At the HSE06+D3 level, NaBrO₃ (sodium bromate) [P2₁3] (remark: of the electrons alone, at long wavelengths) shows a refractive index of 1.60 and a birefringence of 0.000. In experiments on NaBrO3 (P213), the refractive index is 1.6268 (cubic, single crystal, at 492 nm).